Formula	Space group	System	Theory	one-dimensional root-mean-square displacement of barium at 298 K from r2SCAN [Å]
Ga4Au4Ba	I4/m	element: Ba	r2SCAN, harmonic	0.157